First-principles data

- RhF3 (rhodium trifluoride) in R-3c: DFT (r2SCAN) rms displacement at 298 K (Rh, c) 0.062 Å, rms displacement at 298 K (Rh, perpendicular to c) 0.066 Å, rms displacement at 298 K (F, c) 0.100 Å, rms displacement at 298 K (F, perpendicular to c) 0.090 Å